Task: estimate the r2SCAN+rVV10 result for Cs3BP2 (#15).
Answer: distance to the convex hull 0.0 meV atom⁻¹, cohesive energy 3.21 eV per atom and theoretical density 3.62 g/cm³
As measured, Cs3BP2 (monoclinic) has a density of 3.548 g/cm³ (single crystal, X-ray density).

Q: What does DFT (r2SCAN) give for Zr8Ge2C7 (#164)?
A: The formation energy is -0.88 eV per atom.

Task: estimate the DFT (r2SCAN) result for Ba2Au6GeSb (C2/m).
Answer: average volume of barium atoms by Bader partitioning 27.4 Å^3, average volume of gold atoms by Bader partitioning 26.2 Å^3, average volume of germanium atoms by Bader partitioning 18.4 Å^3 and average volume of antimony atoms by Bader partitioning 27.3 Å^3

Q: What does r2SCAN with spin–orbit coupling give for tetragonal thallium indium selenide (#140) (remark: The undoped crystal's own electrons and holes change the coefficient by 10 μV/K or more up to 10¹⁸ per cm³ at 900 K, and the second set's often at heavier doping and lower temperature too. Those values hang on the gap, and on giving electrons and holes the same relaxation time. r2SCAN usually makes a gap too narrow. HSE06 gives these bands a gap of 0.89 eV)?
A: The a-axis Seebeck coefficient α_a (undoped, T = 600 K) is 156 μV/K, the a-axis Seebeck coefficient α_a (undoped, T = 900 K) is 106 μV/K, the c-axis Seebeck coefficient α_c (undoped, T = 600 K) is -495 μV/K and the c-axis Seebeck coefficient α_c (undoped, T = 900 K) is -384 μV/K.